Crystal  Symmetry  Case  Theory  Volume [Å³ per atom]
AuVSe₂  P2₁/m  -  r2SCAN+rVV10  21
Ba₃SrGa₄Si₄  P6̄m2  -  PET-OMAD-S (machine-learned potential)  25
TmMn₂Ge₂  I4/mmm  -3% (110) biaxial strain  PBEsol  15
K₃NaH₂O₂Cl₂  Pm  -  LDA  18